formula  space group  functional  remark  result
AuIF₆  Immm, orthorhombic  vdW-DF3-opt2  -  unit cell volume 347.1 Å³; number of atoms in the cell 16
InGa₂As₃  Imm2, orthorhombic  PET-OMat-S (machine-learned potential)  -  volume of the unit cell (Z = 2) 307.9 Å³
B₄NP₂As  R3m, rhombohedral  GFN1-xTB (tight binding)  -  cell volume (hexagonal axes) 259.3 Å³; number of atoms in the cell 24; volume per atom 10.80 Å³
Y₂SSe₂  Immm, orthorhombic  PET-OMat-S (machine-learned potential)  -  unit-cell volume (Z = 2) 281.5 Å³; volume per atom 28.15 Å³
GaCl₂F  P1̄, triclinic  r2SCAN+rVV10  -  volume of the conventional unit cell 694.7 Å³; number of atoms in the cell 32
YbPtGa  Pnma, orthorhombic  r2SCAN meta-GGA  -  unit cell volume (12 atoms) 230.6 Å³
Ta3B2  P4/mbm  AM05  -  unit cell volume (10 atoms) 123.5 Å³
In₂Ga₃P₂Bi₃  R3m, rhombohedral  DFT (PBEsol)  -  volume of the conventional unit cell (hexagonal axes) 871.4 Å³; number of formula units Z 3
magnesium boron nitride (Mg₃BN₃)  P4/mmm, tetragonal  r2SCAN meta-GGA  -  unit cell volume 74.30 Å³; number of formula units Z 1; volume per atom 10.61 Å³
V₂Rh₂In  I4/mmm, tetragonal  HISS  -  conventional cell volume (Z = 2) 144.2 Å³
W₃Ru₂SiC  Fd3̄m, cubic  r2SCAN meta-GGA  -  volume of the unit cell 1458 Å³; number of atoms in the cell 112; volume per atom 13.02 Å³
C₂H₆Te₆  P2₁/c, monoclinic  r2SCAN+D3(BJ)-ATM  -  unit cell volume 608.0 Å³; number of formula units Z 2; volume per atom 21.71 Å³
TiRh₃Al₂  P3̄m1, trigonal  r2SCAN meta-GGA  -  unit-cell volume (Z = 1) 82.50 Å³
CaReN₃  C2/c, monoclinic  HSE06 hybrid DFT  -  unit cell volume 628.0 Å³; number of formula units Z 8
TiAsCl  P3m1  PBE+D3(BJ)  -  cell volume V 61.03 Å³; number of atoms in the cell 3
CrWMo₂C₂N₂  P3̄m1, trigonal  r2SCAN meta-GGA  -  unit cell volume 156.1 Å³; number of formula units Z 2; volume per atom 9.755 Å³
Pd2Si  P-62m  BEEF-vdW  -  cell volume V 131.5 Å³; number of atoms in the cell 9; volume per atom 14.61 Å³
TaRuFe₂  P4/mmm, tetragonal  DFT-LDA  doubtful  unit cell volume (Z = 1) 49.71 Å³; volume per atom 12.43 Å³
CuAu-I GaAlAs₂  -  CHGNet 0.3.0 (machine-learned potential)  -  unit cell volume 94.77 Å³; number of formula units Z 1
SnGe₂  Imma, orthorhombic  r2SCAN meta-GGA  -  volume of the conventional unit cell 321.5 Å³; number of atoms in the cell 12; volume per atom 26.79 Å³
Rb₂LuGaBr₃Cl₃  P1, triclinic  DFT (PBEsol)  -  unit cell volume (Z = 1) 325.5 Å³
Hf3Ni3Ge2Si  P-62m  DFT (PBEsol)  -  unit cell volume (9 atoms) 132.0 Å³
Pt₂Ni₂SiGe₃  Pm, monoclinic  DFT (PBE)  -  unit cell volume 121.0 Å³; number of formula units Z 1
ZnHfNbC  P2/m, monoclinic  MACE-MPA-0 (machine-learned potential)  -  volume of the unit cell (8 atoms) 124.6 Å³
NiPt5Cu4  P42  DFT (PBE)  -  unit cell volume (Z = 2) 278.0 Å³
GdScO3  Pnma  rigid-ion Morse (force field)  -  unit cell volume 254.0 Å³; number of atoms in the cell 20
Sr₂RuAlO₆  Fm3̄m, cubic  DFT (PBEsol)  not the ground state  unit cell volume 451.7 Å³; number of formula units Z 4; volume per atom 11.29 Å³
Sr₃AgSn₁₂O₁₆  P1, triclinic  r2SCAN meta-GGA  -  unit cell volume 600.3 Å³; number of formula units Z 1
Ge₇Si₃  R3m, rhombohedral  HSE06 hybrid DFT  -  unit cell volume (hexagonal axes) 660.1 Å³; number of formula units Z 3
Sc₃IrAl₃Si₂  P6̄2m, hexagonal  r2SCAN meta-GGA  -  cell volume V (9 atoms) 153.5 Å³
Li₃FeMoO₅  P2₁, monoclinic  r2SCAN+U  -  cell volume 186.2 Å³; number of atoms in the cell 20
Fe₅S₈  P2, monoclinic  r2SCAN+rVV10  -  conventional cell volume 215.8 Å³; number of formula units Z 1